First-principles data

Task: estimate the r2SCAN result for Rb2LiYF6 in Fm-3m.
Answer: nearest-neighbour Li–F distance 2.10 angstrom, nearest-neighbour Y–F distance 2.17 angstrom and nearest-neighbour Rb–F distance 3.02 angstrom

Q: What does r²SCAN+rVV10 give for La4AsSe3 in Pm-3m?
A: The nearest-neighbour La–As distance is 3.05 angstrom and the nearest-neighbour La–Se distance is 3.05 angstrom.

Task: estimate the r2SCAN result for Fe3CoGa in Cm.
Answer: nearest-neighbour Fe–Co distance 2.37 angstrom, nearest-neighbour Fe–Fe distance 2.40 angstrom, nearest-neighbour Co–Ga distance 2.45 angstrom and nearest-neighbour Fe–Ga distance 2.46 angstrom

Q: What does r2SCAN give for M-YTaO4 in C2/c?
A: The nearest-neighbour Ta–O distance is 1.86 angstrom and the nearest-neighbour Y–O distance is 2.29 angstrom.

Q: What does r2SCAN give for SrYGe3 in Cmcm?
A: The nearest-neighbour Ge–Ge distance is 2.47 angstrom, the nearest-neighbour Y–Ge distance is 2.93 angstrom and the nearest-neighbour Sr–Ge distance is 3.29 angstrom.

Task: estimate the r2SCAN result for SrAg3In4 in P4/mmm.
Answer: nearest-neighbour Ag–Ag distance 2.70 angstrom, nearest-neighbour Ag–In distance 2.84 angstrom and nearest-neighbour Sr–Ag distance 3.53 angstrom

Task: estimate the r2SCAN result for AuNb(PO4)2 in C2/m.
Answer: nearest-neighbour P–O distance 1.50 angstrom, nearest-neighbour Nb–O distance 1.95 angstrom and nearest-neighbour Au–O distance 2.01 angstrom

Q: What does r2SCAN give for HfAg2Zn3 in P4/mmm?
A: The nearest-neighbour Ag–Zn distance is 2.72 angstrom and the nearest-neighbour Hf–Zn distance is 2.88 angstrom.

Task: estimate the r2SCAN result for BaCrIO6 in P312.
Answer: nearest-neighbour I–O distance 1.90 angstrom, nearest-neighbour Cr–O distance 1.99 angstrom and nearest-neighbour Ba–O distance 2.69 angstrom

Q: What does r2SCAN give for Y3Pt5 in Cmmm?
A: The nearest-neighbour Y–Pt distance is 2.82 angstrom and the nearest-neighbour Pt–Pt distance is 2.88 angstrom.

Task: estimate the r²SCAN+rVV10 result for Ba2Ag4GeSb3 in P-4m2.
Answer: nearest-neighbour Ag–Sb distance 2.75 angstrom, nearest-neighbour Ag–Ge distance 2.78 angstrom and nearest-neighbour Ba–Sb distance 3.58 angstrom

Q: What does r2SCAN give for Rh in Cmcm?
A: The nearest-neighbour Rh–Rh distance is 2.57 angstrom.

Task: estimate the r2SCAN result for HfTiSn in P4/nmm.
Answer: nearest-neighbour Ti–Ti distance 2.83 angstrom, nearest-neighbour Ti–Sn distance 2.85 angstrom and nearest-neighbour Hf–Sn distance 2.92 angstrom

Q: What does r²SCAN+U+rVV10 give for MnH2I2 in C2/m?
A: The nearest-neighbour H–H distance is 0.74 angstrom and the nearest-neighbour Mn–I distance is 2.92 angstrom.

Q: What does r2SCAN give for SrZrPt2 in P4/mmm?
A: The nearest-neighbour Zr–Pt distance is 2.82 angstrom and the nearest-neighbour Sr–Pt distance is 3.32 angstrom.

Q: What does r2SCAN give for Ca2Ir3O9 in Im-3?
A: The nearest-neighbour Ir–O distance is 1.94 angstrom and the nearest-neighbour Ca–O distance is 2.43 angstrom.